{"compound": "LiYbO2", "space_group": "I41/amd", "system": "(103) surface, ending in Li over O and O", "method": "r²SCAN", "surface energy σ [J m-2]": 1.0}